First-principles data

## monoclinic Cd$_{2}$Br$_{3}$F [C2/m]
r²SCAN+rVV10 results
mass-specific isochoric heat capacity at 298 K: 0.297 kJ/(kg K)

## rhombohedral CaRhF$_{6}$ [R$\bar{3}$]
DFT-r2SCAN results
mass-specific isochoric heat capacity at 298 K: 0.652 kJ/(kg K)

## orthorhombic ordered Cs$_{0.75}$Na$_{0.25}$Pb [Cmcm]
DFT-r2SCAN results
mass-specific isochoric heat capacity at 298 K: 0.158 kJ/(kg K)

## CaSiO$_{3}$-walstromite
DFT-r2SCAN results
mass-specific isochoric heat capacity at 298 K: 0.728 kJ/(kg K)

## orthorhombic La$_{2}$(CN$_{2}$)NCl [Cmmm]
DFT-r2SCAN results
mass-specific isochoric heat capacity at 298 K: 0.367 kJ/(kg K)

## double perovskite Ca$_{2}$InSbO$_{6}$
DFT-r2SCAN results
mass-specific isochoric heat capacity at 298 K: 0.475 kJ/(kg K)

## briartite (Cu$_{2}$FeGeS$_{4}$)
DFT-r2SCAN results
mass-specific isochoric heat capacity at 298 K: 0.468 kJ/(kg K)

## rock-salt LiBr
DFT-r2SCAN results
mass-specific isochoric heat capacity at 298 K: 0.545 kJ/(kg K)